First-principles data

compound & space group & system & functional & cell volume per atom [A^3/atom] \\
\hline
Pd3WSe5 & R3 & - & GGA-PBEsol & 18.3 \\
Ac$_3$H$_3$I$_2$ClBr$_3$ & Cm, monoclinic & - & r2SCAN+D3(BJ) & 29.8 \\
AuCu3O2 & P2 & - & MACE-MPA-0 (machine-learned potential) & 14.2 \\
Co$_2$RuSi$_2$ & I4/mmm, tetragonal & biaxially strained by +1% in the (001) plane & HSE06 hybrid DFT & 12.0 \\
Ba$_2$TlInSb$_2$ & Cm, monoclinic & - & rev-vdW-DF2 & 39.2 \\
Ba$_3$LaO$_4$ & C2/m, monoclinic & - & r2SCAN meta-GGA & 19.9 \\
Li$_2$Cr(CO$_3$)(PO$_4$) & P2$_1$, monoclinic & - & r2SCAN+U & 10.7 \\
CuSnBi & F-43m & - & optB88-vdW & 25.1 \\